Simulation summary

compound; space group; case; method; result; experiment
monoclinic Li₅BrO₆; C2/m; -; r²SCAN shifted to the HSE06 gap; "refractive index at long wavelengths 1.84; electronic permittivity 3.39; refractive index at 589 nm 1.88; birefringence at long wavelengths 0.013; birefringence at 589 nm 0.016; Abbe number 29"; -
zinc-blende InP; F-43m; Er substituting for In, 1 in 16; PBEsol; "lattice constant a 5.902 Å; mean distance from the doped site to its 4 nearest neighbours 2.674 Å; change in volume per atom 1.233 %"; -
tetragonal BaAuIn₆; P4/mmm; -; r2SCAN; bulk modulus 49 GPa; -
cinnabar (HgS); -; +1.6% biaxial strain in (112̄0), no Poisson relaxation; SCAN0; computed smallest direct gap 3.315 eV; unstrained HgS (P3121): band gap = 2.1 eV (red form)